Simulation summary

Within DFT (r2SCAN), Cu1 Ge1 La5 S4 in R3m, No. 160 (remark: the magnetic order is undecided) is found to have a total magnetic moment per formula unit of 0.47 μB.
SrLaNiH5 in P21/c was studied in DFT (r2SCAN), where its total magnetic moment per formula unit equals 0.00 μB.